cubic Mg2Sn, Co_Mg defect, at the defect's most favorable μ limit by r2SCAN with HSE06 band edges (remark: further charges may be stable) -> formation energy in the -1 charge state with the Fermi level at the valence band maximum 1.62 eV
Zr3TiO8 in I-42m, Al on Zr's site, site 4d at 0 0.5 0.25, in the growth that favours it most by r2SCAN with HSE06 band edges (remark: further charges may be stable) -> formation energy in the +2 charge state with the Fermi level at the valence band maximum 0.00 eV, formation energy in the +1 charge state with the Fermi level at the valence band maximum 0.98 eV, formation energy in the -1 charge state with the Fermi level at the valence band maximum 2.93 eV
ordered CdTe0.25Se0.75 in P-43m, Se_Cd defect, at the defect's most favorable μ limit by r2SCAN+rVV10 with HSE06 band edges (remark: further charges may be stable) -> formation energy in the +2 charge state with the Fermi level at the valence band maximum 1.68 eV, formation energy in the +1 charge state with the Fermi level at the valence band maximum 1.76 eV, formation energy in the 0 charge state with the Fermi level at the valence band maximum 2.08 eV, formation energy in the -1 charge state with the Fermi level at the valence band maximum 3.52 eV, formation energy in the -2 charge state with the Fermi level at the valence band maximum 4.83 eV
ordered MoSe1.5S0.5 in P-6m2, Vac_S defect, at the defect's most favorable μ limit by r2SCAN+rVV10 with HSE06 band edges -> formation energy in the 0 charge state with the Fermi level at the valence band maximum 1.99 eV, formation energy in the -2 charge state with the Fermi level at the valence band maximum 3.74 eV
strontium indium selenide SrIn2Se4 in Fddd, Se_In defect, 32h site at (0.09, 0.0, 0.95), under the most favorable growth conditions for the defect by r2SCAN+rVV10 with HSE06 band edges (remark: further charges may be stable) -> formation energy in the -3 charge state with the Fermi level at the valence band maximum 6.99 eV
beta-Al2Ca3N4, Tb_Ca defect, 4e (0, 0.1, 0.25), under optimal growth conditions for forming this defect by r2SCAN with HSE06 band edges (remark: further charges may be stable) -> formation energy in the +1 charge state with the Fermi level at the valence band maximum -1.40 eV
potassium gold selenide KAuSe in Cmcm, As_Se defect, at the defect's most favorable μ limit by r2SCAN+rVV10 with HSE06 band edges -> formation energy in the +1 charge state with the Fermi level at the valence band maximum 1.04 eV, formation energy in the 0 charge state with the Fermi level at the valence band maximum 1.08 eV, formation energy in the -1 charge state with the Fermi level at the valence band maximum 2.48 eV
SrBi2O6 in P-31m, F on O's site, in equilibrium with the phases into which the crystal would decompose by r2SCAN with HSE06 band edges (remark: further charges may be stable) -> formation energy in the +1 charge state with the Fermi level at the valence band maximum -1.18 eV
Ge2N6Sr5 in C2/c, Ge_i defect, assuming phase equilibrium with the bulk decomposition products by r2SCAN with HSE06 band edges (remark: further charges may be stable) -> formation energy in the -2 charge state with the Fermi level at the valence band maximum 8.89 eV
copper zinc tin sulfide Cu2ZnSnS4 in I-42m, Zn_Cu defect, at the defect's most favorable μ limit by r2SCAN with HSE06 band edges -> formation energy in the +1 charge state with the Fermi level at the valence band maximum -0.18 eV, formation energy in the 0 charge state with the Fermi level at the valence band maximum 0.96 eV
Cd3S2Se in Fdd2, Se_S defect, lattice site 8a (0 0 0.13), growth environment most favourable for its incorporation by r2SCAN+rVV10 with HSE06 band edges -> formation energy in the +2 charge state with the Fermi level at the valence band maximum 0.91 eV, formation energy in the 0 charge state with the Fermi level at the valence band maximum 0.03 eV
CuIn2PS2 in I-4m2, Cu_In defect, at the defect's most favorable μ limit by r2SCAN with HSE06 band edges (remark: further charges may be stable) -> formation energy in the -1 charge state with the Fermi level at the valence band maximum 2.19 eV, formation energy in the -2 charge state with the Fermi level at the valence band maximum 2.53 eV
Ba3Sc4O9 in R-3m, Sm on Sc's site, site 6c at 0 0 0.16, in the growth that favours it most by r2SCAN with HSE06 band edges (remark: further charges may be stable) -> formation energy in the -1 charge state with the Fermi level at the valence band maximum 5.05 eV
BaGeO6Te in P-6c2, N_O defect, at the defect's most favorable μ limit by r2SCAN with HSE06 band edges -> formation energy in the +1 charge state with the Fermi level at the valence band maximum 2.90 eV, formation energy in the 0 charge state with the Fermi level at the valence band maximum 4.21 eV, formation energy in the -1 charge state with the Fermi level at the valence band maximum 7.12 eV
BBa2BrO3 in P-3m1, Br_O defect, at the defect's most favorable μ limit by r2SCAN with HSE06 band edges -> formation energy in the 0 charge state with the Fermi level at the valence band maximum 2.20 eV, formation energy in the -1 charge state with the Fermi level at the valence band maximum 5.70 eV
Al2Si2O7 in C2/m, Al on Si's site, in the growth that favours it most by r2SCAN with HSE06 band edges (remark: The perfect crystal gains by a distortion that a defect or a carrier set off in another calculation, so it is probably unstable at 0 K, and these numbers are for the undistorted form) -> formation energy in the +2 charge state with the Fermi level at the valence band maximum -0.98 eV, formation energy in the 0 charge state with the Fermi level at the valence band maximum 1.51 eV, formation energy in the -1 charge state with the Fermi level at the valence band maximum 3.49 eV
Ca5ZnO6 in C2/m, Li on Ca's site, site 4g at 0 0.34 0, in the growth that favours it most by r2SCAN with HSE06 band edges -> formation energy in the +1 charge state with the Fermi level at the valence band maximum 1.08 eV, formation energy in the 0 charge state with the Fermi level at the valence band maximum 1.19 eV, formation energy in the -1 charge state with the Fermi level at the valence band maximum 2.15 eV
F7PSn in P1, S_F defect, lattice site 1a (0.03 0.95 0.43), growth environment most favourable for its incorporation by r2SCAN+rVV10 with HSE06 band edges (remark: further charges may be stable) -> formation energy in the +1 charge state with the Fermi level at the valence band maximum 0.38 eV, formation energy in the 0 charge state with the Fermi level at the valence band maximum 2.22 eV, formation energy in the -1 charge state with the Fermi level at the valence band maximum 4.61 eV
Ag2O3Si in P212121, Al_Si defect, assuming phase equilibrium with the bulk decomposition products by r2SCAN with HSE06 band edges (remark: further charges may be stable) -> formation energy in the -1 charge state with the Fermi level at the valence band maximum 1.71 eV
magnesium chromium oxide MgCrO4 in Cmcm, Vac_O defect, Wyckoff position 8f (0, 0.25, 0.04), chemical potentials set by the host's decomposition products by r2SCAN with HSE06 band edges (remark: further charges may be stable) -> formation energy in the +2 charge state with the Fermi level at the valence band maximum -1.63 eV, formation energy in the +1 charge state with the Fermi level at the valence band maximum 0.07 eV
In6TeO12 in R-3, O vacancy, site 18f at 0.02 0.22 0.4, in the growth that favours it most by r2SCAN with HSE06 band edges (remark: further charges may be stable) -> formation energy in the +2 charge state with the Fermi level at the valence band maximum -3.20 eV, formation energy in the +1 charge state with the Fermi level at the valence band maximum -0.41 eV, formation energy in the 0 charge state with the Fermi level at the valence band maximum 2.37 eV
O4PSb in P21/m, Vac_O defect, Wyckoff 4f, x = 0.18, y = 0.57, z = 0.23, most favourable chemical potentials for this defect by r2SCAN+rVV10 with HSE06 band edges (remark: further charges may be stable) -> formation energy in the +2 charge state with the Fermi level at the valence band maximum -3.12 eV, formation energy in the +1 charge state with the Fermi level at the valence band maximum -0.34 eV, formation energy in the 0 charge state with the Fermi level at the valence band maximum 1.42 eV
scheelite-type IO4Rb, H_i defect, assuming phase equilibrium with the bulk decomposition products by r2SCAN with HSE06 band edges -> formation energy in the +1 charge state with the Fermi level at the valence band maximum -1.62 eV, formation energy in the 0 charge state with the Fermi level at the valence band maximum 1.18 eV, formation energy in the -1 charge state with the Fermi level at the valence band maximum 4.02 eV
ruthenium hafnium silicide Ru2HfSi in Fm-3m, As_Si defect, at the defect's most favorable μ limit by r2SCAN with HSE06 band edges -> formation energy in the +1 charge state with the Fermi level at the valence band maximum 0.57 eV, formation energy in the 0 charge state with the Fermi level at the valence band maximum 1.41 eV